DFT results

amorphous Al25Si12.5O62.5 (at.%), In on the Al site (InAl), averaged over sites; HSE (remark: this method missed its lab check; a learned potential made the glass; HSE06 spreads holes too much in silica; only 2 of 6 sites gave a value); vertical level position in the gap measured from EV, charge change +1 to 0 2.50 eV; E_CBM − ε_vert(+1→0) 3.33 eV
amorphous La40O60 (at.%), Mo on the La site (MoLa), averaged over sites; HSE (remark: this method missed its lab check; a learned potential made the glass); vertical level position in the gap measured from EV, charge change +3 to +2 3.49 eV; E_CBM − ε_vert(+3→+2) 1.29 eV; vertical level position in the gap measured from EV, charge change +2 to +3 1.21 eV; E_CBM − ε_vert(+2→+3) 3.57 eV; vertical level position in the gap measured from EV, charge change +2 to +1 4.01 eV; E_CBM − ε_vert(+2→+1) 0.78 eV